Task: estimate the GGA-PBEsol result for Ag2LaInSi [I4mm].
Answer: unit-cell volume (Z = 2) 213.6 Å³

Task: estimate the r2SCAN meta-GGA result for Pd6In2B [P-3m1].
Answer: unit-cell volume 136.4 Å³, number of atoms in the cell 9 and volume per atom 15.16 Å³

Q: What does r2SCAN+D3(BJ) give for HfZr2S6 [P-31m]?
A: The unit-cell volume (Z = 1) is 203.4 Å³.

Q: What does DFT-LDA give for GaAl2PSb2 [P3m1]?
A: The unit-cell volume (6 atoms) is 151.3 Å³ and the volume per atom is 25.22 Å³.

Task: estimate the GGA-PBEsol result for KMg2BO3Br2 [R32].
Answer: unit-cell volume (hexagonal axes) 620.5 Å³ and number of atoms in the cell 27

Q: What does HSE06 hybrid DFT give for MgYAu2 [P4/mmm]?
A: The unit-cell volume (Z = 1) is 82.46 Å³ and the volume per atom is 20.62 Å³.

Q: What does PET-OMat-S (machine-learned potential) give for BaCuInH6 [F-43m]?
A: The unit-cell volume is 473.4 Å³, the number of formula units Z is 4 and the volume per atom is 13.15 Å³.

Task: estimate the OFR2 result for LaYAsSb [R3m].
Answer: unit-cell volume (hexagonal axes, 12 atoms) 345.2 Å³

Q: What does PBE+D3(BJ) give for MoPF [P-6m2]?
A: The unit-cell volume (Z = 2) is 87.24 Å³.

Task: estimate the GGA-PBEsol result for Y2GeS [R-3m].
Answer: unit-cell volume (hexagonal axes) 270.5 Å³, number of formula units Z 3 and volume per atom 22.54 Å³

Q: What does r2SCAN+rVV10 give for YGaI [P-3m1]?
A: The unit-cell volume is 171.6 Å³ and the number of atoms in the cell is 6.

Q: What does PET-MAD-S 1.6 (machine-learned potential) give for ZrMoGe [Pnma]?
A: The unit-cell volume is 210.8 Å³, the number of atoms in the cell is 12 and the volume per atom is 17.57 Å³.

Task: estimate the SevenNet-0 (machine-learned potential) result for ordered Sr0.5Ca0.5CrBi2 [P4mm] (remark: not the ground state).
Answer: unit-cell volume (8 atoms) 234.0 Å³

Task: estimate the r2SCAN+rVV10 result for ordered Ta1.5Nb0.5WCo [Pmm2] (remark: doubtful: a missing or small moment may come from starting with too little spin, or none).
Answer: unit-cell volume 123.1 Å³ and number of atoms in the cell 8

Task: estimate the GGA-PBEsol result for Hf3Cu [P4/mmm].
Answer: unit-cell volume (4 atoms) 75.44 Å³ and volume per atom 18.86 Å³

Task: estimate the GGA-PBEsol result for ordered KCuSe0.25S0.75 [Imm2].
Answer: unit-cell volume (24 atoms) 519.3 Å³ and volume per atom 21.64 Å³

Task: estimate the SevenNet-l3i5 (machine-learned potential) result for Pt [Fm-3m].
Answer: unit-cell volume (4 atoms) 62.90 Å³

Q: What does Stillinger-Weber (force field) give for Hg8Zn4Se6Te3S3 [Cm]?
A: The unit-cell volume (48 atoms) is 1281 Å³.

Task: estimate the GGA-PBE result for delafossite AuAlO2 [R-3m].
Answer: unit-cell volume (hexagonal axes) 137.6 Å³ and number of atoms in the cell 12

Q: What does r2SCAN meta-GGA give for Zn2Hg4Se5Te [P3m1]?
A: The unit-cell volume (12 atoms) is 337.9 Å³.

Task: estimate the PET-OMAD-S (machine-learned potential) result for HfSnO4 [R-3m].
Answer: unit-cell volume (hexagonal axes, 18 atoms) 194.1 Å³

Task: estimate the r2SCAN meta-GGA result for HfAuAl [R3m].
Answer: unit-cell volume (hexagonal axes) 349.9 Å³ and number of atoms in the cell 18

Q: What does GGA-PBEsol give for ordered InAlSb0.5P2.5 [I-4m2]?
A: The unit-cell volume is 484.2 Å³ and the number of atoms in the cell is 20.

Q: What does DFT-LDA give for Ag3InCu2Sn2 [Amm2]?
A: The unit-cell volume is 278.7 Å³ and the number of formula units Z is 2.